DFT results

formula & space group & theory & result & expt. \\
\hline
SrZnO$_{2}$ & I$\bar{4}$2d, #122 & DFT (r2SCAN) & density 5.40 g/cm³; energy above competing phases 97 meV/atom; cohesive energy 4.46 eV/atom & - \\
Cr$_{5}$TeI$_{8}$ & C2/m, #12 & DFT (r2SCAN) & density 4.83 g/cm³; energy above competing phases 42 meV/atom; cohesive energy 2.67 eV/atom & - \\
GdLuO$_{2}$Se & Cmce, #64 & DFT (r2SCAN) & density 8.44 g/cm³; energy above competing phases 51 meV/atom; cohesive energy 6.60 eV/atom & - \\
ScRe$_{2}$SiC & Cmcm, #63 & DFT (r2SCAN) & density 10.23 g/cm³; energy above competing phases 97 meV/atom; cohesive energy 6.62 eV/atom; states at Fermi level 0.45 per eV per atom & - \\
FeCrBr$_{4}$ & P2$_{1}$/c, #14 & r²SCAN+U+rVV10 & density 4.57 g/cm³ & - \\
BiBeCl5 & P21/c & r²SCAN+rVV10 & density 3.73 g/cm³; energy above competing phases 35 meV/atom; cohesive energy 3.25 eV/atom & - \\
NaMn2AlTe4 & I-42m & r²SCAN+rVV10 & density 4.33 g/cm³; cohesive energy 3.38 eV/atom & - \\
Fe4O3(PO4)2 & P-1 & DFT (PBE) & density 3.23 g/cm³; cohesive energy 5.26 eV/atom & - \\
Na$_{6}$MgSeS$_{3}$ & P6$_{3}$mc, #186 & DFT (r2SCAN) & density 2.24 g/cm³; energy above competing phases 8 meV/atom; cohesive energy 3.12 eV/atom & - \\
LiFe$_{3}$CoSi$_{5}$ & Cm, #8 & DFT (r2SCAN) & density 6.02 g/cm³; energy above competing phases 152 meV/atom; cohesive energy 4.54 eV/atom; states at Fermi level 0.11 per eV per atom & - \\
Sc3Rh2Ir & P-3m1 & DFT (r2SCAN) & density 8.91 g/cm³; energy above competing phases 2 meV/atom; cohesive energy 6.11 eV/atom; states at Fermi level 0.30 per eV per atom & - \\
CeGdNi$_{2}$ & Amm2, #38 & DFT (r2SCAN) & density 8.50 g/cm³; cohesive energy 4.61 eV/atom; states at Fermi level 1.07 per eV per atom & - \\
SrHfO$_{3}$ & Im$\bar{3}$, #204 & DFT (r2SCAN) & density 7.58 g/cm³; energy above competing phases 14 meV/atom; cohesive energy 6.97 eV/atom & SrHfO3 (orthorhombic perovskite, Pnma): density = 7.6 g/cm³ \\
Ba2Mn3CoAs4 & Ibam & DFT (r2SCAN) & density 5.83 g/cm³; energy above competing phases 41 meV/atom; cohesive energy 3.86 eV/atom; states at Fermi level 0.12 per eV per atom & - \\
Rb$_{2}$LiCuS$_{2}$ & P$\bar{4}$m2, #115 & DFT (r2SCAN) & density 3.74 g/cm³; energy above competing phases 74 meV/atom; cohesive energy 3.20 eV/atom & - \\
PbPtCl$_{6}$ & R$\bar{3}$, #148 & r²SCAN+rVV10 & density 5.08 g/cm³; energy above competing phases 59 meV/atom; cohesive energy 3.08 eV/atom & - \\
KNi$_{3}$Bi$_{5}$ & P6/mmm, #191 & DFT (r2SCAN) & density 8.63 g/cm³; energy above competing phases 34 meV/atom; cohesive energy 3.00 eV/atom; states at Fermi level 0.38 per eV per atom & - \\
chalcopyrite AgFeSe$_{2}$ & - & r²SCAN+rVV10 & density 5.66 g/cm³; cohesive energy 3.66 eV/atom & - \\
Cs2AgNbS4 & Fddd & r²SCAN+rVV10 & density 3.89 g/cm³; cohesive energy 4.21 eV/atom & - \\
GaS & C2/m, #12 & r²SCAN+rVV10 & density 3.79 g/cm³; energy above competing phases 125 meV/atom; cohesive energy 3.70 eV/atom & GaS (P63/mmc): density = 3.86 g/cm³ (298 K) \\
WRuSi & F$\bar{4}$3m, #216 & DFT (PBEsol) & density 10.82 g/cm³; mean distance to the nearest neighbour 2.499 Å; lattice constant a 5.770 Å; mean distance from the W site to its 4 nearest neighbours 2.499 Å & - \\
LiBH$_{4}$ & P6$_{3}$mc, #186 & DFT (r2SCAN) & density 0.74 g/cm³; energy above competing phases 48 meV/atom; cohesive energy 3.18 eV/atom & LiBH4 (Pnma): density = 660 kg/m³ (298 K) \\
Ti$_{2}$SeS$_{2}$ & Immm, #71 & DFT (r2SCAN) & density 4.28 g/cm³; energy above competing phases 94 meV/atom; cohesive energy 5.02 eV/atom; states at Fermi level 0.58 per eV per atom & - \\
CaCu$_{3}$Ge$_{4}$O$_{12}$ & Im$\bar{3}$, #204 & DFT (r2SCAN) & density 6.30 g/cm³; energy above competing phases 41 meV/atom; cohesive energy 4.81 eV/atom & - \\